r2SCAN+rVV10 predicts that amorphous Ti49Ta23Ge20Nb8 oxide (remark: a learned potential made the glass) has a specific mass of 4.90 g/cm^3. r²SCAN gives Nb3Mo3SiGe (R3) a volumetric mass density of 8.814 g/cm^3, a nearest-neighbor distance averaged over all atoms of 2.565 Å, a lattice constant a of 7.080 Å, a c-axis lattice parameter of 8.687 Å and an average distance from the Si site to its 12 nearest neighbors of 2.797 Å. HSE gives MgZn7O8 (#156) a volumetric mass density of 5.31 g/cm^3 and an energy above the lowest-energy combination of other phases of 9 meV per atom. r²SCAN gives YCr (#191) a volumetric mass density of 4.17 g/cm^3, an energy above the lowest-energy combination of other phases of 356 meV per atom, an E_coh of 3.45 eV/atom and a D(E_F) of 0.57 per eV per atom. optB86b-vdW gives Ba2Pd (#164) a volumetric mass density of 4.83 g/cm^3 and a D(E_F) of 0.408 per eV per atom. GGA-PBEsol gives CaNiIn4 (#63) a volumetric mass density of 7.07 g/cm^3, an energy above the lowest-energy combination of other phases of -3 meV per atom and a D(E_F) of 0.35 per eV per atom. r2SCAN+rVV10 predicts that Ba3Sc2F12 (P4/mbm) has a volumetric mass density of 4.92 g/cm^3, an energy above the lowest-energy combination of other phases of -46 meV per atom and an E_coh of 5.85 eV/atom. r2SCAN+rVV10 predicts that a-As11S11Sb17Se61 has a gravimetric density of 4.533 g/cm^3 and an average bond length d_avg of 2.484 Å.